Simulation summary

compound & space group & system & theory & remark & result & experimental value \\
\hline
Cs$_2$FeCrS$_4$ & Fddd & - & hybrid DFT (HSE06) & - & theoretical band gap 1.91 eV & - \\
CuHfF$_2$ & I$\bar{4}$ & - & DFT (r2SCAN) & - & formation energy -2.47 eV/atom & - \\
MgRu3B4 & Cmcm & - & DFT (r2SCAN) & - & absorption of a small sphere in water (400 to 700 nm) 9.9 μm²/μm³; absorption of a small sphere in water (700 to 1350 nm) 5.5 μm²/μm³ & - \\
SiO2 & P21 & at 4 GPa & hybrid DFT (HSE06) & - & theoretical band gap 7.70 eV & SiO2 (phase not stated) at ambient pressure: band gap 9.0 eV (indirect) \\
PtP$_2$S$_6$ & C2 & - & r²SCAN+rVV10 and r²SCAN & - & electron Frohlich coupling 0.197; electron polaron binding 8.4 meV; electron polaron mass 0.78 m_e; hole Frohlich coupling 0.282; hole polaron binding 12 meV; hole polaron mass 1.6 m_e & - \\
Mn7Sn(PO4)12 & P1 & - & r²SCAN+U & - & states at the Fermi level 0.30 per eV per atom & - \\
La$_2$Pd$_3$Al$_9$ & C2/c & - & DFT (r2SCAN) & - & electrons per atom (filled shells, La 5d) 2.7; band centre from the Fermi level (filled shells, La 5d) -2.84 eV; electrons per atom (filled shells, La 4f) 0.1; band centre from the Fermi level (filled shells, La 4f) -2.40 eV; electrons per atom (filled shells, Pd 4d) 9.2; band centre from the Fermi level (filled shells, Pd 4d) -4.64 eV & - \\
K$_2$MgNpSe$_4$ & P2/m & - & r²SCAN+rVV10 & - & energy above hull 13 meV/atom; cohesive energy 4.00 eV/atom; density 4.93 g/cm³; formation energy with spin-orbit coupling -1.577 eV/atom & - \\
P63/mcm Ti5Si3(10-10) on C2/c BiVO4(010) & - & - & r²SCAN+rVV10 & - & shortest distance across 1.95 Å; interface dipole -1.41 eV & - \\
Ga2SeS2 & I41md & - & r²SCAN+rVV10 & - & energy above hull 9 meV/atom; cohesive energy 3.75 eV/atom; density 3.86 g/cm³ & - \\
SrLa$_7$Cu$_3$ZnO$_{16}$ & P1 & - & DFT (r2SCAN) & - & gap slope with pressure -3.4 meV/GPa; theoretical gap slope with log volume 0.44 eV; hydrostatic bulk modulus 131 GPa & - \\
KAcS$_2$ & R$\bar{3}$m & - & r²SCAN+rVV10 & - & mean Bader basin volume (K) 21.8 Å³; mean Bader basin volume (Ac) 25.2 Å³; mean Bader basin volume (S) 37.9 Å³ & - \\
C4H7NO5 & P212121 & - & r²SCAN+rVV10 & - & theoretical band gap 4.85 eV & - \\
amorphous Mo72Ni28 & - & - & DFT (r2SCAN) & a learned potential made the glass; this method failed its lab check & total thermal conductivity (100 K) 2.93 W/(m K); total thermal conductivity (150 K) 4.20 W/(m K); total thermal conductivity (200 K) 5.38 W/(m K); total thermal conductivity (250 K) 6.53 W/(m K); total thermal conductivity (400 K) 9.89 W/(m K); total thermal conductivity (500 K) 12.1 W/(m K) & - \\
BiMnO$_4$ & P2/c & - & r²SCAN+U shifted to the HSE06 gap & - & theoretical onset above band gap 0.09 eV; onset of direct absorption at 10 per μm 1.79 eV; direct absorption at 589 nm 17 per μm; efficiency of an ideal solar cell 0.5 μm thick by direct absorption 28.8 % & - \\
Na2VO(SO4)2 & P212121 & - & hybrid DFT (HSE06) & - & sizes of the largest moments within atomic spheres (V) 0.73 μB; sizes of the largest moments within atomic spheres (O) 0.12 μB & - \\